DFT results

Formula, Space group, Method, Result
NaMg2GaS4, I-42m, DFT (r2SCAN), mean atomic volume 23 Å³/atom
TiFe6Co3, Pmmm, DFT (PBE), density ρ 7.86 g cm⁻³; energy relative to competing phases 35 meV per atom; cohesive energy of the solid 5.09 eV/atom; DOS at the Fermi level 0.66 per eV per atom